Calculated properties

r²SCAN gives hexagonal Nb2RuZn3 (P63/mmc, hexagonal) a permittivity at 633 nm (ε1) of -1.7 and a permittivity at 633 nm (ε2) of 27.